Computed values

## trigonal LaScCN$_2$O$_2$ (space group P3m1, no. 156)
GGA-PBEsol results
unit cell volume (Z = 1): 97.48 Å³